compound & symmetry & system & theory & result \\
\hline
Sr2BiSnSe5 & Cmc21 & - & r2SCAN+rVV10 & states at the Fermi level 0.16 per eV per atom \\
BaTa4O6 & P4/mmm & K substituting for Ba, 1 in 4 & PBEsol & substitution energy 1.4 eV \\
Mn2(SO4)3 & R-3 & at 300 K & r2SCAN+U & frequency below which heat is carried (50%) 47 cm-1 \\
Co2Ni6Cu3 & R-3m & - & r²SCAN & states at the Fermi level 0.77 per eV per atom \\
Cs2InBiBr6 & Fm-3m & +1% biaxial strain in the (001) plane & HSE06 & volume 43 Å³ per atom \\
Ba$_{6}$NiPd intermetallic & P$\bar{3}$1c & (10$\bar{1}$0) surface, Ba$_{4}$Pd termination above Ba$_{4}$Ni$_{2}$ & r²SCAN & outer atoms move out from slab middle (Pd) -0.41 Å \\
HfZr$_{3}$Zn$_{2}$In$_{5}$ intermetallic & Pm & - & PET-OMat-S (machine-learned potential) & bulk modulus 87 GPa \\
C$_{34}$H$_{30}$N$_{4}$O$_{2}$ & P$\bar{1}$ & - & r2SCAN + SOC & valence spin splitting 0.00 meV; valence spin splitting coefficient α 0.00 eV Å; conduction spin splitting 0.00 meV; conduction spin splitting coefficient α 0.00 eV Å \\